[DFT (r2SCAN)] orthorhombic SrZrO3 [Pnma], P_O (site 2 of 2), x_P = 4.17%: computed largest gap near EF = 1.621 eV, computed gap between the highest occupied and lowest unoccupied levels = 0.927 eV
[hybrid DFT (HSE06)] O6 Sc1 Y3 [Cmc21]: computed largest gap near EF = 5.435 eV, computed gap between the highest occupied and lowest unoccupied levels = 5.435 eV
[DFT (LDA)] stibnite Sb2S3, Ge_Sb (3-fold site), substitution level 1/16: computed largest gap near EF = 0.647 eV, computed gap between the highest occupied and lowest unoccupied levels = 0.201 eV [measured: undoped Sb2S3 (stibnite, Pnma): band gap = 1.72 eV]
[hybrid DFT (HSE06)] BeAl6P2As5 [C2], close pair (remark: doubtful: the cell, or its vacuum, may be too small for this result): computed largest gap near EF = 1.600 eV